Simulation summary

With r2SCAN+rVV10, we obtain for GeBi2Te4 (R3m) a unit cell volume (hexagonal axes, Z = 3) of 686.6 Å³.
With PET-OMat-S (machine-learned potential), we obtain for AgCo4 (I4/m) a unit cell volume of 122.6 Å³ and a number of formula units Z of 2.
Calculations on NiPtO₄ (P2/m, no. 10) with rev-vdW-DF2 yield a unit cell volume (Z = 1) of 65.25 Å³ and a volume per atom of 10.88 Å³.
With r2SCAN+D4, we obtain for AsCl₅ (P-43m, no. 215) a unit cell volume of 189.5 Å³, a number of formula units Z of 1 and a volume per atom of 31.59 Å³.
With MACE-MPA-0 (machine-learned potential), we obtain for Mg₂ZrO₄ (C2/m, no. 12) a unit cell volume (14 atoms) of 188.5 Å³ and a volume per atom of 13.47 Å³.
With r2SCAN+D3(BJ), we obtain for Al3BN4 (P-43m) a unit cell volume of 73.30 Å³ and a number of formula units Z of 1.
With r2SCAN+rVV10, we obtain for Tl3Ce2CrSe6 (C2/m) a unit cell volume (Z = 2) of 677.8 Å³ and a volume per atom of 28.24 Å³.
With rVV10, we obtain for LaSc₂F₃At₆ (Cm, no. 8) a unit cell volume of 704.5 Å³ and a number of formula units Z of 2.
Calculations on Li₂TiS₃ (P-1, no. 2) with r²SCAN yield a unit cell volume (12 atoms) of 197.0 Å³ and a volume per atom of 16.42 Å³.
With MACE-MPA-0 (machine-learned potential), we obtain for Zn₄SiGe₃N₈ (P1, no. 1) a unit cell volume of 193.8 Å³ and a number of formula units Z of 1.
With PBE, we obtain for low-cristobalite AlPO4 (C2221) a unit cell volume (24 atoms) of 378.0 Å³.
With HSE06, we obtain for CoWAs₂ (P6₃/mmc, no. 194) a unit cell volume (8 atoms) of 116.7 Å³.
With SevenNet-0 (machine-learned potential), we obtain for As₂ZrO₅ (Cmc2₁, no. 36) a unit cell volume (32 atoms) of 507.6 Å³.
Calculations on beta-SiC with PET-OMat-S (machine-learned potential) yield a unit cell volume (Z = 4) of 83.82 Å³.
With SevenNet-l3i5 (machine-learned potential), we obtain for Na₃LiNb₄O₁₂ (R3, no. 146) a unit cell volume (hexagonal axes) of 739.6 Å³ and a number of formula units Z of 3.
Calculations on V₃W(PO₄)₆ (P1, no. 1) with r2SCAN+U yield a unit cell volume of 444.0 Å³, a number of atoms in the cell of 34 and a volume per atom of 13.06 Å³.
With MACE-MPA-0 (machine-learned potential), we obtain for TiNbN₂ (P-6m2, no. 187) a unit cell volume of 41.51 Å³ and a number of atoms in the cell of 4.
With SevenNet-0 (machine-learned potential), we obtain for Mg₃AsSb (Pmm2, no. 25) a unit cell volume of 134.1 Å³ and a number of formula units Z of 1.
With MACE-MPA-0 (machine-learned potential), we obtain for Ti₂Al₃C₄ (P6₃/mmc, no. 194) a unit cell volume of 196.4 Å³ and a number of atoms in the cell of 18.
With r²SCAN, we obtain for Ca₂CdO₃ (C2/c, no. 15) a unit cell volume (24 atoms) of 326.6 Å³.
Calculations on CeRu2Ge2 (I4/mmm) with r²SCAN yield a unit cell volume of 182.5 Å³, a number of atoms in the cell of 10 and a volume per atom of 18.25 Å³.
Calculations on Ga5PAs4 (I-4) with GFN1-xTB (tight binding) yield a unit cell volume of 473.8 Å³ and a number of atoms in the cell of 20.
With r²SCAN, we obtain for Li₂GaRhTi₂O₈ (P4₃2₁2, no. 96) a unit cell volume of 580.2 Å³ and a number of formula units Z of 4.
Calculations on Ag₂HgGeTe₃S (P1, no. 1) with r2SCAN+rVV10 yield a unit cell volume of 229.8 Å³ and a number of atoms in the cell of 8.